DFT results

crystal  symmetry  case  theory  remark  result
C11H9CuIN3O  P-1, No. 2  conduction-band electrons  r2SCAN+SOC  The undoped crystal's own electrons and holes change the coefficient by 10 μV/K or more up to 10¹⁸ per cm³ at 900 K, and the second set's often at heavier doping and lower temperature too. Those values hang on the gap, and on giving electrons and holes the same relaxation time. r2SCAN usually makes a gap too narrow. HSE06 gives these bands a gap of 2.62 eV  S (300 K, doping 1e+18 cm⁻³) -645 uV/K; S (300 K, doping 1e+19 cm⁻³) -447 uV/K; S (300 K, doping 1e+20 cm⁻³) -252 uV/K
In2BiS  R-3m, No. 166  -  HSEsol  doubtful  avg. Fermi velocity v_F 9.937 10⁵ m/s